Calculated properties

r2SCAN meta-GGA run on TiSn2O6 in P42/mnm finished: electron density-of-states effective mass = 1.2 m_0, electron effective density of states (Nc) at 300 K = 3.2e+19 cm⁻³, gap to the next-higher conduction band = 0.86 eV, hole effective mass m_p* = 1.6 m_0, density of states effective mass of holes = 1.6 m_0, effective density of states at the valence band edge at 300 K = 5.1e+19 cm⁻³